According to DFT (r2SCAN), IrK₂O₆Tl₂ (C2/m, no. 12) has a formation energy of -1.14 eV per atom. At the r²SCAN+rVV10 level, BrO₄PbTc (C2/m, no. 12) shows an electrons per atom (filled shells, O 2p) of 4.6, a band centre from the valence band top (filled shells, O 2p) of -3.35 eV, an electrons per atom (filled shells, Br 4p) of 5.4 and a band centre from the valence band top (filled shells, Br 4p) of -0.90 eV. At the DFT (r2SCAN) level, Ba₂Ge₄PtZn₃ (P4̄m2, no. 115) shows a formation energy of -0.49 eV per atom. According to r²SCAN+rVV10, NH₄NbO(C₂O₄)₂·4H₂O (P2₁/m, no. 11) has an electron effective mass of 14.00 electron masses. At the DFT (PBEsol) level, post-perovskite GeMgO₃ (Cmcm, no. 63) (-0.5% biaxial strain in the (100) plane) shows an energy relative to the unstrained cell of 0.642 meV/atom and a mean in-plane stress, positive in tension of -2.267 GPa. At the r²SCAN with HSE06 band edges level, a vacancy on the silicon sublattice in Ca₃OSi (Imma, no. 74) (in the growth that favours it most) (remark: further charges may be stable) shows a formation energy with Fermi level at valence band top (charge +3) of 1.21 eV, a formation energy with Fermi level at valence band top (charge +2) of 0.61 eV, a formation energy with Fermi level at valence band top (charge +1) of 1.19 eV and a formation energy with Fermi level at valence band top (charge 0) of 1.77 eV. According to DFT (r2SCAN), CoPTe (Pca2₁, no. 29) has an energy above hull of 113 meV/atom, a cohesive energy of 3.69 eV/atom, a density of 7.21 g/cm³ and a formation energy with spin-orbit coupling of -0.224 eV/atom. According to r²SCAN+rVV10, Bi₂Tl (P6/mmm, no. 191) has a mean Bader charge (Tl) of 0.13 e and a mean Bader charge (Bi) of -0.07 e. According to DFT (PBEsol), Zr4Mn (I4/m) has a volume of 19.5 Å³ per atom. At the r²SCAN+rVV10 level, Cl₃Sc (R3̄, no. 148) shows an energy above hull of 0.0 meV/atom, a cohesive energy of 4.55 eV/atom and a density of 2.46 g/cm³. Experimentally, it has a cohesive energy of 4.45 eV per atom (heats of formation) and a density of 2.39 g/cm³ (D0_5 type). According to DFT (r2SCAN), Co2In2Si3 (P3) has a volume of 16.4 Å³ per atom. At the r²SCAN with HSE06 band edges level, a substitutional lithium impurity at the cadmium site in CdO₆Rb₂Se₂ (R3̄m, no. 166) (remark: further charges may be stable) shows a zero phonon line (electron capture at charge 0) of 4.28 eV, a relaxation energy (electron capture at charge 0) of 1.26 eV, a mean phonon energy (electron capture at charge 0) of 52 meV, a lower bound on the Huang Rhys factor (electron capture at charge 0) of 24.3, a classical barrier to nonradiative capture (electron capture at charge 0) of 1.81 eV and an emission peak if radiative (electron capture at charge 0) of 3.02 eV. At the r²SCAN+rVV10 level, Mn₂PtSe₆ (C2/m, no. 12) shows a mean phonon frequency (Mn) of 217 cm-1, a mean phonon frequency (Pt) of 142 cm-1 and a mean phonon frequency (Se) of 154 cm-1. At the DFT (r2SCAN) level, CoIrNb (P6₃/mmc, no. 194) (+3.6% uniaxial strain along [11-20]) shows a mean transverse strain of -0.975 %. At the r²SCAN+U shifted to the HSE06 gap level, Ge₃Li₂MnO₈ (R3̄m, no. 166) shows a refractive index at 589 nm (across c) of 1.83 and a refractive index at 589 nm (along c) of 1.82. According to DD-RSH-CAM, Al on Zn's site in MgZn7O8 (P3m1) (site 3d at 0.83 0.17 0.5) has a transition level above valence band (+1/0) of 4.33 eV and a transition level below conduction band (+1/0) of 0.04 eV. At the DFT (r2SCAN) level, Mn5AuS8 (F-43m) shows a theoretical band gap of 0.00 eV. At the DFT (r2SCAN) level, Ca2PdGa3 (Cm) shows a resistivity times mean free path along worst axis of 34.5 ×10⁻¹⁶ Ω m². According to DFT (LDA), CaMnSb₂ (P4/nmm, no. 129) has a theoretical band gap of 0.00 eV. At the r²SCAN+SOC level, holes in Zn2Ge2AsP3 (C2) shows a Seebeck coefficient at 300 K (doping 1e+18 per cm³) of 439 μV/K, a Seebeck coefficient at 300 K (doping 1e+19 per cm³) of 261 μV/K, a Seebeck coefficient at 300 K (doping 1e+20 per cm³) of 129 μV/K and a Seebeck coefficient at 300 K (doping 1e+21 per cm³) of 41 μV/K. At the DFT (r2SCAN) level, O₈SnTi₃ (P2, no. 3) shows a largest Pockels coefficient of 8.89 pm/V, a largest n3r of 121 pm/V and a largest n3r over the permittivity along the field of 3.47 pm/V. According to DFT (r2SCAN), Al₅CoRu₄ (P4/mmm, no. 123) has a shear modulus of 115 GPa, a Young's modulus of 292 GPa, a Poisson ratio of 0.27, a density of 7.68 g/cm³, a hydrostatic bulk modulus of 207 GPa and a universal anisotropy index of 0.21. According to DFT (PBEsol), LaSbO3 (R3m) has a lowest optical phonon at the zone centre (negative if imaginary) of 106.9 cm⁻¹, a mean electronic relative permittivity of 3.877, a long-wavelength refractive index (mean over directions) of 1.969 and a birefringence (extraordinary less ordinary index) of -0.075. According to DFT (r2SCAN), HgNa₆O₄ (P6₃mc, no. 186) has an energy above hull of 102 meV/atom, a cohesive energy of 2.85 eV/atom, a density of 4.18 g/cm³ and a formation energy with spin-orbit coupling of -1.191 eV/atom.